First-principles data

HSE06 with spin–orbit coupling run on Ag(C₄H₄N₂)(NO₂) (space group C2/c), n-type conduction finished: maximum power factor divided by relaxation time at 300 K with a Seebeck coefficient magnitude of at least 100 μV/K = 4.8 ×10¹⁰ W/(m K² s)
HSE06 with spin–orbit coupling run on Ca₃(BO₃)As (space group P6₃/mmc), positive charge carriers (holes) finished: maximum power factor per unit relaxation time (PF/τ) at 300 K = 12 ×10¹⁰ W/(m K² s), maximum power factor per unit relaxation time (PF/τ) at 600 K = 33 ×10¹⁰ W/(m K² s), maximum power factor per unit relaxation time (PF/τ) at 900 K = 48 ×10¹⁰ W/(m K² s)
HSE06 with spin–orbit coupling run on Sr2CaBN3 (space group P4/mmm), electrons finished: maximum power factor divided by relaxation time at 900 K with a Seebeck coefficient magnitude of at least 100 μV/K = 13 ×10¹⁰ W/(m K² s)
r²SCAN with spin–orbit coupling run on SrLa₄ON₄ (space group I4/m), positive charge carriers (holes) (remark: The undoped crystal's own electrons and holes change the coefficient by 10 μV/K or more up to 10¹⁸ per cm³ at 600 K and up to 10¹⁹ at 900 K, and the second set's often at heavier doping and lower temperature too. Those values, of which some even have their sign reversed, hang on the gap, and on giving electrons and holes the same relaxation time. r2SCAN usually makes a gap too narrow. HSE06 gives these bands a gap of 1.31 eV) finished: maximum power factor per unit relaxation time (PF/τ) at 300 K = 22 ×10¹⁰ W/(m K² s), maximum power factor per unit relaxation time (PF/τ) at 600 K = 44 ×10¹⁰ W/(m K² s), maximum power factor per unit relaxation time (PF/τ) at 900 K = 73 ×10¹⁰ W/(m K² s)
HSE06 with spin–orbit coupling run on HgZnTe₂ (space group Pmn2₁), n-type conduction finished: maximum power factor per unit relaxation time (PF/τ) at 300 K = 1.0 ×10¹⁰ W/(m K² s), maximum power factor per unit relaxation time (PF/τ) at 600 K = 2.7 ×10¹⁰ W/(m K² s), maximum power factor per unit relaxation time (PF/τ) at 900 K = 6.0 ×10¹⁰ W/(m K² s)
HSE06 with spin–orbit coupling run on Y₂Hf₂O₅S₂ (space group I4/mmm), n-type conduction finished: maximum power factor divided by relaxation time at 600 K with a Seebeck coefficient magnitude of at least 100 μV/K = 9.9 ×10¹⁰ W/(m K² s), maximum power factor divided by relaxation time at 900 K with a Seebeck coefficient magnitude of at least 100 μV/K = 18 ×10¹⁰ W/(m K² s)
r²SCAN with spin–orbit coupling run on ZrCuSiAs-type LaZnAsO, positive charge carriers (holes) (remark: The undoped crystal's own electrons and holes change the coefficient by 10 μV/K or more up to 10¹⁸ per cm³ at 900 K, and the second set's often at heavier doping and lower temperature too. Those values hang on the gap, and on giving electrons and holes the same relaxation time. r2SCAN usually makes a gap too narrow. HSE06 gives these bands a gap of 1.21 eV) finished: maximum power factor per unit relaxation time (PF/τ) at 300 K = 9.1 ×10¹⁰ W/(m K² s), maximum power factor per unit relaxation time (PF/τ) at 600 K = 27 ×10¹⁰ W/(m K² s), maximum power factor per unit relaxation time (PF/τ) at 900 K = 46 ×10¹⁰ W/(m K² s)
HSE06 with spin–orbit coupling run on Cu₂ZrTe₃ (space group C2/m), n-type conduction finished: maximum power factor per unit relaxation time (PF/τ) at 300 K = 7.6 ×10¹⁰ W/(m K² s), maximum power factor per unit relaxation time (PF/τ) at 600 K = 18 ×10¹⁰ W/(m K² s), maximum power factor per unit relaxation time (PF/τ) at 900 K = 25 ×10¹⁰ W/(m K² s)
r²SCAN with spin–orbit coupling run on Nb₂SbO₇F (space group Cmmm), n-type conduction finished: maximum power factor per unit relaxation time (PF/τ) at 300 K = 17 ×10¹⁰ W/(m K² s), maximum power factor per unit relaxation time (PF/τ) at 600 K = 40 ×10¹⁰ W/(m K² s), maximum power factor per unit relaxation time (PF/τ) at 900 K = 61 ×10¹⁰ W/(m K² s)
HSE06 with spin–orbit coupling run on SrCaO₂ (space group I4₁/amd), n-type conduction finished: maximum power factor divided by relaxation time at 300 K with a Seebeck coefficient magnitude of at least 100 μV/K = 10 ×10¹⁰ W/(m K² s)
r²SCAN with spin–orbit coupling run on Er2O2S (space group P-3m1), electrons finished: maximum power factor per unit relaxation time (PF/τ) at 300 K = 6.8 ×10¹⁰ W/(m K² s), maximum power factor per unit relaxation time (PF/τ) at 600 K = 22 ×10¹⁰ W/(m K² s), maximum power factor per unit relaxation time (PF/τ) at 900 K = 42 ×10¹⁰ W/(m K² s)
r²SCAN with spin–orbit coupling run on Ag₂HgSiTe₄ (space group I-42m), n-type conduction (remark: The undoped crystal's own electrons and holes change the coefficient by 10 μV/K or more up to 10¹⁹ per cm³ at 600 K and up to 10¹⁹ at 900 K, and the second set's often at heavier doping and lower temperature too. Those values hang on the gap, and on giving electrons and holes the same relaxation time. r2SCAN usually makes a gap too narrow. HSE06 gives these bands a gap of 0.48 eV) finished: maximum power factor divided by relaxation time at 300 K with a Seebeck coefficient magnitude of at least 100 μV/K = 3.6 ×10¹⁰ W/(m K² s), maximum power factor divided by relaxation time at 600 K with a Seebeck coefficient magnitude of at least 100 μV/K = 13 ×10¹⁰ W/(m K² s)
HSE06 with spin–orbit coupling run on BaAg₂Se₂ (space group P-3m1), n-type conduction finished: maximum power factor per unit relaxation time (PF/τ) at 300 K = 1.6 ×10¹⁰ W/(m K² s), maximum power factor per unit relaxation time (PF/τ) at 600 K = 4.4 ×10¹⁰ W/(m K² s), maximum power factor per unit relaxation time (PF/τ) at 900 K = 7.8 ×10¹⁰ W/(m K² s)
HSE06 with spin–orbit coupling run on Li₃(TeO₃)(OH) (space group P2₁/m), n-type conduction finished: maximum power factor per unit relaxation time (PF/τ) at 300 K = 12 ×10¹⁰ W/(m K² s), maximum power factor per unit relaxation time (PF/τ) at 600 K = 24 ×10¹⁰ W/(m K² s), maximum power factor per unit relaxation time (PF/τ) at 900 K = 35 ×10¹⁰ W/(m K² s)
r²SCAN with spin–orbit coupling run on SrCuP (space group P6₃/mmc), positive charge carriers (holes) (remark: The undoped crystal's own electrons and holes change the coefficient by 10 μV/K or more up to 10²⁰ per cm³ at 300 K, up to 10²⁰ at 600 K and up to 10²⁰ at 900 K, and the second set's often at heavier doping and lower temperature too. Those values hang on the overlap, and on giving electrons and holes the same relaxation time. r2SCAN can close a real gap. HSE06 gives these bands a gap of 0.35 eV) finished: maximum power factor per unit relaxation time (PF/τ) at 300 K = 4.0 ×10¹⁰ W/(m K² s), maximum power factor per unit relaxation time (PF/τ) at 900 K = 26 ×10¹⁰ W/(m K² s)
r²SCAN with spin–orbit coupling run on In2GaAs3 (space group I-4m2), holes (remark: The undoped crystal's own electrons and holes change the coefficient by 10 μV/K or more up to 10¹⁹ per cm³ at 600 K and up to 10¹⁹ at 900 K, and the second set's often at heavier doping and lower temperature too. Those values, of which some even have their sign reversed, hang on the gap, and on giving electrons and holes the same relaxation time. r2SCAN usually makes a gap too narrow. HSE06 gives these bands a gap of 0.49 eV) finished: maximum power factor divided by relaxation time at 300 K with a Seebeck coefficient magnitude of at least 100 μV/K = 5.8 ×10¹⁰ W/(m K² s), maximum power factor divided by relaxation time at 600 K with a Seebeck coefficient magnitude of at least 100 μV/K = 25 ×10¹⁰ W/(m K² s)
r²SCAN with spin–orbit coupling run on Mg₂AsN₃ (space group Cmc2₁), positive charge carriers (holes) finished: maximum power factor divided by relaxation time at 300 K with a Seebeck coefficient magnitude of at least 100 μV/K = 17 ×10¹⁰ W/(m K² s)
HSE06 with spin–orbit coupling run on Ba₂SrTi₃O₉ (space group Cmm2), positive charge carriers (holes) finished: maximum power factor per unit relaxation time (PF/τ) at 300 K = 13 ×10¹⁰ W/(m K² s), maximum power factor per unit relaxation time (PF/τ) at 600 K = 31 ×10¹⁰ W/(m K² s), maximum power factor per unit relaxation time (PF/τ) at 900 K = 53 ×10¹⁰ W/(m K² s)
HSE06 with spin–orbit coupling run on Ba2YInS5 (space group Cmc21), electrons finished: maximum power factor per unit relaxation time (PF/τ) at 300 K = 3.2 ×10¹⁰ W/(m K² s), maximum power factor per unit relaxation time (PF/τ) at 600 K = 11 ×10¹⁰ W/(m K² s), maximum power factor per unit relaxation time (PF/τ) at 900 K = 20 ×10¹⁰ W/(m K² s)
r²SCAN with spin–orbit coupling run on BiInSe₃ (space group R3m), n-type conduction (remark: The undoped crystal's own electrons and holes change the coefficient by 10 μV/K or more up to 10¹⁸ per cm³ at 600 K and up to 10¹⁹ at 900 K, and the second set's often at heavier doping and lower temperature too. Those values hang on the gap, and on giving electrons and holes the same relaxation time. r2SCAN usually makes a gap too narrow. HSE06 gives these bands a gap of 0.64 eV) finished: maximum power factor per unit relaxation time (PF/τ) at 300 K = 6.8 ×10¹⁰ W/(m K² s), maximum power factor per unit relaxation time (PF/τ) at 600 K = 25 ×10¹⁰ W/(m K² s), maximum power factor per unit relaxation time (PF/τ) at 900 K = 46 ×10¹⁰ W/(m K² s)
HSE06 with spin–orbit coupling run on KCdSb (space group P4/nmm), positive charge carriers (holes) finished: maximum power factor divided by relaxation time at 600 K with a Seebeck coefficient magnitude of at least 100 μV/K = 14 ×10¹⁰ W/(m K² s), maximum power factor divided by relaxation time at 900 K with a Seebeck coefficient magnitude of at least 100 μV/K = 31 ×10¹⁰ W/(m K² s)
HSE06 with spin–orbit coupling run on Rb2SiF6 (space group Fm-3m), holes (remark: The holes are so heavy that they may hop rather than move in bands, which the calculation assumes) finished: maximum power factor per unit relaxation time (PF/τ) at 300 K = 8.6 ×10¹⁰ W/(m K² s), maximum power factor per unit relaxation time (PF/τ) at 600 K = 5.7 ×10¹⁰ W/(m K² s), maximum power factor per unit relaxation time (PF/τ) at 900 K = 4.1 ×10¹⁰ W/(m K² s)
HSE06 with spin–orbit coupling run on BaSr(CO3)2 (space group C2/c), electrons finished: maximum power factor per unit relaxation time (PF/τ) at 300 K = 7.6 ×10¹⁰ W/(m K² s), maximum power factor per unit relaxation time (PF/τ) at 600 K = 17 ×10¹⁰ W/(m K² s), maximum power factor per unit relaxation time (PF/τ) at 900 K = 22 ×10¹⁰ W/(m K² s)
r²SCAN with spin–orbit coupling run on ScCuGe (space group P-62m), electrons (remark: The undoped crystal's own electrons and holes change the coefficient by 10 μV/K or more up to 10²¹ per cm³ at 300 K, up to 10²¹ at 600 K and up to 10²¹ at 900 K, and the second set's often at heavier doping and lower temperature too. Those values hang on the overlap, and on giving electrons and holes the same relaxation time. r2SCAN can close a real gap. HSE06 gives these bands no gap) finished: maximum power factor per unit relaxation time (PF/τ) at 300 K = 1.2 ×10¹⁰ W/(m K² s), maximum power factor per unit relaxation time (PF/τ) at 600 K = 1.7 ×10¹⁰ W/(m K² s), maximum power factor per unit relaxation time (PF/τ) at 900 K = 1.9 ×10¹⁰ W/(m K² s)
HSE06 with spin–orbit coupling run on Sr2ScAlO5 (space group Ima2), holes finished: maximum power factor per unit relaxation time (PF/τ) at 300 K = 13 ×10¹⁰ W/(m K² s), maximum power factor per unit relaxation time (PF/τ) at 600 K = 30 ×10¹⁰ W/(m K² s), maximum power factor per unit relaxation time (PF/τ) at 900 K = 41 ×10¹⁰ W/(m K² s)
HSE06 with spin–orbit coupling run on AgHg₂AlSe₄ (space group I-42m), positive charge carriers (holes) finished: maximum power factor divided by relaxation time at 300 K with a Seebeck coefficient magnitude of at least 100 μV/K = 13 ×10¹⁰ W/(m K² s)
r²SCAN with spin–orbit coupling run on CaAg6F8 (space group R-3), electrons (remark: The undoped crystal's own electrons and holes change the coefficient by 10 μV/K or more up to 10¹⁸ per cm³ at 900 K, and the second set's often at heavier doping and lower temperature too. Those values hang on the gap, and on giving electrons and holes the same relaxation time. r2SCAN usually makes a gap too narrow. HSE06 gives these bands a gap of 2.36 eV) finished: maximum power factor per unit relaxation time (PF/τ) at 300 K = 3.0 ×10¹⁰ W/(m K² s), maximum power factor per unit relaxation time (PF/τ) at 600 K = 8.4 ×10¹⁰ W/(m K² s), maximum power factor per unit relaxation time (PF/τ) at 900 K = 15 ×10¹⁰ W/(m K² s)
HSE06 with spin–orbit coupling run on Mg2HfO4 (space group C2/m), holes finished: maximum power factor divided by relaxation time at 300 K with a Seebeck coefficient magnitude of at least 100 μV/K = 7.4 ×10¹⁰ W/(m K² s)
HSE06 with spin–orbit coupling run on Y₂VO₄(AsO₄) (space group I-4m2), n-type conduction finished: maximum power factor per unit relaxation time (PF/τ) at 300 K = 5.5 ×10¹⁰ W/(m K² s), maximum power factor per unit relaxation time (PF/τ) at 600 K = 12 ×10¹⁰ W/(m K² s), maximum power factor per unit relaxation time (PF/τ) at 900 K = 14 ×10¹⁰ W/(m K² s)
r²SCAN with spin–orbit coupling run on C₄H₁₈Cl₆Hg₃N₂O₂S₂ (space group P-1), n-type conduction finished: maximum power factor per unit relaxation time (PF/τ) at 300 K = 4.8 ×10¹⁰ W/(m K² s), maximum power factor per unit relaxation time (PF/τ) at 600 K = 9.7 ×10¹⁰ W/(m K² s), maximum power factor per unit relaxation time (PF/τ) at 900 K = 11 ×10¹⁰ W/(m K² s)
r²SCAN with spin–orbit coupling run on Ca₃AsBr₃ (space group Pm-3m), positive charge carriers (holes) finished: maximum power factor divided by relaxation time at 600 K with a Seebeck coefficient magnitude of at least 100 μV/K = 16 ×10¹⁰ W/(m K² s)
HSE06 with spin–orbit coupling run on wurtz-stannite Cu₂HgSiSe₄, n-type conduction finished: maximum power factor divided by relaxation time at 900 K with a Seebeck coefficient magnitude of at least 100 μV/K = 6.9 ×10¹⁰ W/(m K² s)